First-principles data

* beta-yttrium pyrosilicate, missing Si atom, at the defect's most favorable μ limit: r²SCAN with HSE06 band edges (remark: further charges may be stable) formation energy with Fermi level in mid gap 6.03 eV
* Cd6Te5S (I222): DFT (r2SCAN) transverse speed of sound in a polycrystal 1.732 km/s, elastic Debye temperature 186.3 K
* AuAl (P-6m2): PET-OMat-S (machine-learned potential) (remark: without LO-TO splitting) top optical phonon 223 cm⁻¹
* FrOsF6 (R-3m), +2% (10-10) biaxial strain, out-of-plane dimension fixed: DFT-PBEsol largest spin moment on one atom 1.589 μB, energy relative to the unstrained cell 1.294 meV/atom, mean in-plane stress, positive in tension 0.485 GPa
* p-dichlorobenzene (C6H4Cl2) (P21/c): r²SCAN + spin-orbit coupling valence spin splitting 0.00 meV, valence spin splitting coefficient α 0.00 eV Å, conduction spin splitting 0.00 meV, conduction spin splitting coefficient α 0.00 eV Å
* Ga2GeS (I-42d): GW (G0W0 from r²SCAN) theoretical least direct gap 1.62 eV, quasiparticle weight at valence top 0.77, quasiparticle weight at conduction bottom 0.78, theoretical band gap with spin-orbit coupling 1.60 eV, theoretical least direct gap with spin-orbit coupling 1.60 eV
* MoSiC2 (P3m1): MACE-MPA-0 (machine-learned potential) lowest optical phonon at the zone centre (negative if imaginary) -96.01 cm⁻¹
* Ta2O5 (Cmcm): r²SCAN shifted to the HSE06 gap refractive index at long wavelengths 2.01, electronic permittivity 4.03, refractive index at 589 nm 2.05, birefringence at long wavelengths 0.098, birefringence at 589 nm 0.101, Abbe number 33 [experiment: Ta2O5 (phase not stated): refractive index = 2.28 (at 400 nm), electronic permittivity = 4.84 (refractive index squared)]
* MoV2S6 (R-3): v2-sregTM density of states within about 0.2 eV of the Fermi level 0.633 states/eV per atom
* Pd3PtAu12 (P4/mmm): DFT (r2SCAN) resistivity times mean free path along worst axis 10.7 ×10⁻¹⁶ Ω m²
* SrCu2Te2 (I4/mmm): optPBE-vdW energy of formation -0.6 eV per atom
* ZrTi2Nb (Pmma): DFT (r2SCAN) resistivity times mean free path along worst axis 22.9 ×10⁻¹⁶ Ω m²